Computed values

Task: estimate the DFT-r2SCAN result for triclinic Ca2 O7 S2 (space group P-1).
Answer: electron density-of-states effective mass 3.1 m0, effective density of states in the conduction band at 300 K 1.4e+20 cm^-3, energy separation to the next conduction band 0.16 eV, valence-band hole effective mass 6.2 m0, effective hole mass for density of states calculations 6.4 m0 and VB effective density of states at 300 K 4.1e+20 cm^-3

Q: What does AM05 give for monoclinic Te8 W5 (space group C2/m)?
A: The electronic density of states near the Fermi level (within about 0.4 eV) is 0.561 states/eV per atom.

Task: estimate the DFT-r2SCAN result for tetragonal Cu4 Sc1 Zn2 (space group I4/mmm).
Answer: elastic stiffness constant C<sub>11</sub> 174 GPa, elastic stiffness constant C<sub>12</sub> 123 GPa, elastic stiffness constant C<sub>13</sub> 74.0 GPa, elastic stiffness constant C<sub>33</sub> 229 GPa, elastic stiffness constant C<sub>44</sub> 32.0 GPa and elastic stiffness constant C<sub>66</sub> 53.9 GPa

Task: estimate the DFT-r2SCAN result for orthorhombic Ag1 Sc2 Zn1 (space group Cmcm).
Answer: lattice parameter a 6.711 Å, b lattice parameter 9.610 Å, lattice constant c 4.772 Å, D<sub>calc</sub> 5.679 g/cm3 and nearest-neighbor distance averaged over all atoms 2.869 Å

Task: estimate the DFT-r2SCAN result for Ba2Ag4InGe3 (space group P-4m2).
Answer: density of states at the Fermi energy 0.46 per eV per atom

Task: estimate the HSE06 with spin-orbit coupling where it matters, at 300 K result for orthorhombic As2 Ba1 Cd1 Mg1 (space group Cmme) (carriers: both).
Answer: density of states effective mass for electrons m<sub>de</sub> with the HSE06 hybrid functional 0.44 m0 and valence-band DOS effective mass m<sub>d</sub>* from HSE06 0.47 m0

Q: What does r2SCANh give for Mn3Ta2O8 (space group I41/a)?
A: The spin moment of manganese is 4.27 Bohr magnetons.

Task: estimate the DFT-r2SCAN result for tetragonal As1 P1 Ru2 Sr1 (space group I4mm).
Answer: dip position in the reflection spectrum 570 nm and reflectance at the dip minimum 40 %

Q: What does DFT-r2SCAN give for monoclinic H2 O3 P1 Rb1 Se1 (space group Cm)?
A: The formation energy is -1.58 eV per atom.

Q: What does r2SCAN+rVV10 shifted to the HSE06 gap give for monoclinic Al1 Cs1 P2 S7 (space group C2)?
A: The long-wavelength index of refraction is 2.18, the electronic dielectric constant is 4.76, the real refractive index (589 nm) is 2.27, the Δn (long-wavelength limit) is 0.149, the birefringence value (Δn) at λ = 589 nm is 0.185 and the V<sub>d</sub> is 19.

Q: What does DFT-r2SCAN give for PbHfS3 (space group Pnma)?
A: The elastic stiffness constant C<sub>44</sub> is 15.2 GPa, the elastic stiffness constant C<sub>55</sub> is 18.3 GPa and the elastic stiffness constant C<sub>66</sub> is 30.1 GPa.

Task: estimate the DFT-r2SCAN result for CoPTe (space group Pca21).
Answer: E above hull 113 meV/atom, cohesive energy (E<sub>coh</sub>) 3.69 eV per atom, D<sub>calc</sub> 7.21 g/cm3 and SOC-corrected formation energy -0.224 eV per atom

Q: What does DFT-HSE06 give for rutile SnO2 (space group P42/mnm) (+1% biaxial strain in the (100) plane)?
A: The lowest zone-center optical phonon frequency (negative if imaginary) is 135.6 cm^-1.

Task: estimate the DFT-r2SCAN result for Cs2RbNi3H9 (space group R-3m) (remark: without LO-TO splitting).
Answer: top zone-centre optical mode 1513 cm^-1

Q: What does PET-OMat-S (machine-learned potential) give for trigonal Ag1 Ni2 Sn2 (space group P3m1)?
A: The lowest zone-center optical phonon frequency (negative if imaginary) is 86.16 cm^-1.

Task: estimate the r2SCAN+D3(BJ) result for monoclinic Br4 Cl1 I1 Zr2 (space group Cm) (ordered Cm structure with 67% unlike-atom pairs).
Answer: formation energy -1.78 eV per atom

Q: What does HSE06+SOC give for holes in BaZrSi3O9 (space group P-6c2)?
A: The S at carrier concentration 1e+18 cm⁻³ and T = 600 K is 763 μV K⁻¹, the S at carrier concentration 1e+19 cm⁻³ and T = 600 K is 565 μV K⁻¹, the S at carrier concentration 1e+20 cm⁻³ and T = 600 K is 366 μV K⁻¹ and the S at carrier concentration 1e+21 cm⁻³ and T = 600 K is 172 μV K⁻¹.

Q: What does r2SCAN+rVV10 give for Cd2SnAs4 (space group Pnma)?
A: The CBM effective mass is 0.20 m0.

Task: estimate the DFT-HSE06 result for monoclinic Na2 O2 Zn1 (space group P2<sub>1</sub>/c).
Answer: formation energy -1.41 eV per atom
In the lab, Na2 O2 Zn1 (phase not stated) shows a formation enthalpy of -188 kcal/mol, or -1.63 eV/atom (298 K).

Q: What does DFT-HSE06 give for Y5TaWO12 (space group C2)?
A: The formation energy is -3.35 eV per atom.

Task: estimate the PBEsol+DMFT result for Mo2C (space group P-3m1).
Answer: highest long-lived on-site d-electron moment in the paramagnetic (PM) phase 0.061 Bohr magnetons, highest instantaneous on-site magnetic moment of the d electrons 1.749 Bohr magnetons and quasiparticle mass enhancement 1.102

Q: What does DFT-r2SCAN give for cubic Pb3 Yb1 (space group Pm-3m)?
A: The V<sub>zz</sub> at the Yb nucleus is 0.00 ×10²¹ V/m², the V<sub>zz</sub> at the Pb nucleus is 30.1 ×10²¹ V/m² and the Pb quadrupolar asymmetry parameter η<sub>Q</sub> is 0.00.

Q: What does DFT-r2SCAN give for hexagonal In1 Y3 (space group P6<sub>3</sub>/mmc)?
A: The Bader volume averaged over Y sites is 23.3 Å3 and the Bader volume averaged over In sites is 44.3 Å3.

Q: What does optPBE-vdW give for orthorhombic Mo2 Ni1 Pt1 (space group Pmm2)?
A: The formation energy is -0.17 eV per atom.

Q: What does DFT-r2SCAN give for tetragonal Mn2 N1 Ni1 Pt1 (space group P4/mmm)?
A: The C<sub>abs</sub>/V of a small sphere in water (400–700 nm) is 14 μm²/μm³ and the C<sub>abs</sub>/V of a small sphere in water (700–1350 nm) is 4.8 μm²/μm³.

Task: estimate the DFT-r2SCAN result for cubic Cs2 H6 Pd1 (space group Fm-3m) (under an applied pressure of 3 GPa).
Answer: calculated direct band gap 3.519 eV

Task: estimate the optB88-vdW result for CdSe (space group P63/mmc).
Answer: electronic density of states near the Fermi level (within about 0.2 eV) 0.069 states/eV per atom, Voigt–Reuss–Hill shear modulus 13.44 GPa, Hill Young's modulus E<sub>H</sub> 37.61 GPa, stiffness matrix element C11 82.44 GPa, stiffness matrix element C12 53.32 GPa and stiffness matrix element C13 45.09 GPa
In experiments on CdSe (P63mc), the shear modulus is 15.3 GPa and the Young's modulus is 50 GPa.

Task: estimate the DFT-HSE06 result for tetragonal Sb1 Y1 Zr1 (space group P4/nmm).
Answer: formation energy -0.98 eV per atom

Q: What does DFT-r2SCAN give for tetragonal C1 Hf2 Sc2 Sn2 (space group I4/mmm)?
A: The shear modulus G is 51.0 GPa, the Young's modulus is 131 GPa, the negative ratio of transverse to axial strain is 0.28, the D<sub>calc</sub> is 7.84 g/cm3, the bulk modulus B is 99.9 GPa and the A^U is 1.4.

Q: What does DFT-PBEsol give for cubic aluminum orthoniobate (space group F-43m) (under an applied pressure of 2 GPa)?
A: The lowest zone-center optical phonon frequency (negative if imaginary) is -67.92 cm^-1, the orientationally averaged electronic relative permittivity ε<sub>r</sub>,∞ is 2.314, the orientationally averaged refractive index in the long-wavelength limit is 1.521 and the linear birefringence (e-ray index minus o-ray index) is 0.000.

Q: What does AM05 give for W3VN4 (space group Pm) (remark: doubtful: it includes the strain energy of another functional's geometry)?
A: The formation energy is -0.55 eV per atom.

Task: estimate the DFT-HSE06 result for tetragonal Ba1 Ca2 O12 Re4 Sr1 (space group P4<sub>2</sub>mc).
Answer: magnetization M 0.00 μ_B/atom